r2SCAN+U run on NiGa2TeO6 (C2/c) finished: mean on site force constant (Ni) = 184 N/m, mean on site force constant (Ga) = 355 N/m, mean on site force constant (Te) = 345 N/m, mean on site force constant (O) = 228 N/m
r²SCAN run on MoSiV2 (Ama2) finished: shear modulus = 131 GPa, Young's modulus = 329 GPa, Poisson ratio = 0.26, density = 7.02 g/cm³, hydrostatic bulk modulus = 229 GPa, universal anisotropy index = 0.05
r²SCAN run on Ca2P6Pt4Sr3Zn2 (P-3m1) finished: bulk modulus = 90 GPa
r²SCAN run on Mg2Pd8Zn (P4/mmm) finished: unscreened plasma energy of free electrons = 4.17 eV, least unscreened plasma energy over polarisations = 4.12 eV, plasmonic quality −ε1/ε2 at 633 nm = 0.28, sunlight absorbed by an opaque piece = 35 %, daylight through a 10 nm film = 26 %, width of hyperbolic range = 0.00 eV